DFT results

Y3AsP2 (space group #164); r²SCAN; perceptual lightness L* 66; colour parameter a* 1; color parameter b* 0.00; CIELAB chroma C* 1
Ir2SrGe2 (space group #139); HSE06 + SOC; equilibrium electron-hole pair density of the undoped crystal at 300 K 3.8e+21 cm⁻³; equilibrium electron-hole pair density of the undoped crystal at 600 K 3.8e+21 cm⁻³; equilibrium electron-hole pair density of the undoped crystal at 900 K 3.9e+21 cm⁻³
In2Ag5F12 (space group #12); r²SCAN; electron effective mass along b 1.4 m_0
AuCo4Nb (space group #216); r²SCAN; density of states at the Fermi energy 0.97 per eV per atom